formula; space group; method; result
Ca2Pt3Si; R-3m; DFT-HSE06; "cell volume (hexagonal axes, Z = 3) 323.5 Å³; volume per atom 17.97 Å³"
Sr2FeTaO6; P4/mmm; SevenNet-0 (machine-learned potential); "cell volume (10 atoms) 130.8 Å³; volume per atom 13.08 Å³"
HfSi3O8; P-4m2; DFT-r2SCAN; cell volume (12 atoms) 236.2 Å³
Ni3Sb; I4/mmm; DFT-PBEsol; "cell volume 99.41 Å³; number of atoms in the cell 8; volume per atom 12.43 Å³"